{"compound": "Cs2AgAuCl2F4", "space_group": "Fmmm", "method": "DFT (PBEsol)", "conventional cell volume (40 atoms) [Å³]": 906.8, "volume per atom [Å³]": 22.67}
{"compound": "Ag4TiTe4", "space_group": "I-42m", "method": "BLYP", "conventional cell volume (18 atoms) [Å³]": 596.2}
{"compound": "AlIn4Ir4B", "space_group": "C2/m", "method": "DFT (PBEsol)", "conventional cell volume (20 atoms) [Å³]": 331.5}
{"compound": "RhV3H", "space_group": "Amm2", "method": "r2SCAN+rVV10", "conventional cell volume (10 atoms) [Å³]": 112.4}
{"compound": "Hf3CaS6", "space_group": "R-3", "method": "r2SCAN+rVV10", "conventional cell volume (hexagonal axes, Z = 3) [Å³]": 684.0, "volume per atom [Å³]": 22.80}
{"compound": "Al6Ti2SiC", "space_group": "R-3m", "method": "DFT (r2SCAN)", "conventional cell volume (hexagonal axes, Z = 3) [Å³]": 456.9}
{"compound": "PdIr3La2Si4", "space_group": "P-4m2", "method": "SevenNet-0 (machine-learned potential)", "conventional cell volume [Å³]": 181.2, "number of formula units Z": 1, "volume per atom [Å³]": 18.12}
{"compound": "B2 MgAu", "space_group": "Pm-3m", "method": "PW91", "conventional cell volume [Å³]": 36.15, "number of formula units Z": 1}
{"compound": "ZrHfSi2O8", "space_group": "Pmm2", "method": "SevenNet-l3i5 (machine-learned potential)", "conventional cell volume [Å³]": 117.4, "number of atoms in the cell": 12}
{"compound": "GdCu2", "space_group": "Imma", "method": "DFT (r2SCAN)", "conventional cell volume (Z = 4) [Å³]": 215.2, "volume per atom [Å³]": 17.93}
{"compound": "Pd2ScY", "space_group": "Immm", "method": "hybrid DFT (HSE06)", "conventional cell volume [Å³]": 158.5, "number of formula units Z": 2}
{"compound": "ErSeBr", "space_group": "Pmmn", "method": "PET-OMat-S+D3(BJ) (machine-learned potential)", "remark": "not the ground state", "conventional cell volume (6 atoms) [Å³]": 177.8}
{"compound": "NiLaF5", "space_group": "C2/c", "method": "r2SCAN+U", "conventional cell volume [Å³]": 447.2, "number of formula units Z": 4}
{"compound": "NiZnY2Se5", "space_group": "Cmc21", "method": "r2SCAN+rVV10", "conventional cell volume [Å³]": 767.9, "number of formula units Z": 4}
{"compound": "BClBrI", "space_group": "P21/m", "method": "rVV10", "conventional cell volume (Z = 2) [Å³]": 249.6}
{"compound": "vanadium diselenide", "space_group": "Cmce", "method": "r2SCAN+D3(BJ)", "conventional cell volume (24 atoms) [Å³]": 490.6}
{"compound": "GeSc2SeTe2S", "space_group": "Imm2", "method": "DFT (PBEsol)", "conventional cell volume (14 atoms) [Å³]": 348.0}
{"compound": "PbTlKO2", "space_group": "C2/m", "method": "r2SCAN+rVV10", "conventional cell volume [Å³]": 412.6, "number of formula units Z": 4}
{"compound": "MgPbSeTe", "space_group": "R3m", "method": "PET-OMat-S (machine-learned potential)", "conventional cell volume (hexagonal axes) [Å³]": 337.8, "number of formula units Z": 3}
{"compound": "chalcopyrite-type zinc tin antimonide", "method": "r2SCAN+rVV10", "conventional cell volume [Å³]": 498.2, "number of atoms in the cell": 16, "volume per atom [Å³]": 31.14}
{"compound": "CuMoCl4", "space_group": "P-1", "method": "r2SCAN+rVV10", "conventional cell volume [Å³]": 256.7, "number of formula units Z": 2}
{"compound": "Sn2FeS5", "space_group": "C2221", "method": "DFT (r2SCAN)", "conventional cell volume [Å³]": 801.9, "number of formula units Z": 4}
{"compound": "SmCo4C4", "space_group": "P42/nmc", "method": "DFT (PBE)", "conventional cell volume [Å³]": 168.7, "number of atoms in the cell": 18}
{"compound": "Zn5Au2Ba", "space_group": "Immm", "method": "DFT (r2SCAN)", "conventional cell volume (Z = 2) [Å³]": 320.8}